Calculated properties

Ag5RhBr12 (C2/m) was studied in r2SCAN+rVV10, where its states at the Fermi level equals 0.71 per eV per atom.